Computed values

When Zr2SrBaO6 (space group Pmm2) is calculated with DFT-PBEsol, the unit-cell volume is 144.0 Å³ and the number of formula units Z is 1.

We ran DFT-PBEsol on Ca8SrBa (space group P4/m) and found that its unit-cell volume (10 atoms) is 432.6 Å³.

When KSH (space group R3m) is calculated with r2SCAN+rVV10, the unit-cell volume (hexagonal axes, Z = 3) is 201.0 Å³.

When CuKH2 (space group I4/mcm) is calculated with DFT-PBE, the unit-cell volume (Z = 4) is 264.8 Å³.

We ran DFT-r2SCAN on SnPdMgLi (space group P4/nmm) and found that its unit-cell volume (8 atoms) is 137.3 Å³ and its volume per atom is 17.17 Å³.

When MgBa2C6O6N6 (space group R-3) is calculated with DFT-r2SCAN, the unit-cell volume (hexagonal axes, 63 atoms) is 717.6 Å³.

We ran r2SCAN0 on Sn3Cd2O8 (space group C2/m) and found that its unit-cell volume (26 atoms) is 345.6 Å³ and its volume per atom is 13.29 Å³.

We ran DFT-r2SCAN on Th5Sb3 (space group P4/mmm) and found that its unit-cell volume (Z = 1) is 251.0 Å³.

We ran DFT-r2SCAN on Al6WTi (space group P4/mmm) and found that its unit-cell volume is 121.3 Å³ and its number of formula units Z is 1.

We ran DFT-r2SCAN on Pt4FeNi3 (space group P4/mmm) and found that its unit-cell volume (8 atoms) is 106.5 Å³ and its volume per atom is 13.31 Å³.

When Cu4TiAgPt4 (space group Pmmm) is calculated with EAM (force field) (remark: doubtful: it relaxed to a cell whose proportions differ from the given one's by over 8%), the unit-cell volume (Z = 1) is 138.2 Å³.

We ran r2SCAN+rVV10 on Y3Ca (space group P-6m2) and found that its unit-cell volume (4 atoms) is 139.4 Å³.

When CuO (space group P42/mmc) is calculated with AM05, the unit-cell volume (4 atoms) is 42.94 Å³.

When NaTl2Bi (space group Fm-3m) is calculated with DFT-r2SCAN, the unit-cell volume is 485.6 Å³ and the number of formula units Z is 4.

When MgGeP2 (space group I-42d) is calculated with MACE-MPA-0 (machine-learned potential), the unit-cell volume (Z = 4) is 357.1 Å³ and the volume per atom is 22.32 Å³.

We ran DFT-PBEsol on Ge2BiSb3Te8 (space group Pm) and found that its unit-cell volume (Z = 1) is 412.2 Å³.